Computed values

With r2SCAN+rVV10, we obtain for SnSb₄Te₇ in P-3m1, No. 164 a unit cell volume of 393.0 Å³, a number of atoms in the cell of 12 and a volume per atom of 32.75 Å³.
With PET-OMat-S+D3(BJ) (machine-learned potential), we obtain for TaP₂ in C2/m, No. 12 a unit cell volume (Z = 4) of 185.8 Å³.
With r²SCAN, we obtain for TiTa₂Si₂ in P4/mbm, No. 127 a unit cell volume (Z = 2) of 153.4 Å³.
With PET-OMAD-S (machine-learned potential), we obtain for Sc₂Y₂GaAs₅ in R-3m, No. 166 a unit cell volume (hexagonal axes, 30 atoms) of 638.8 Å³ and a volume per atom of 21.29 Å³.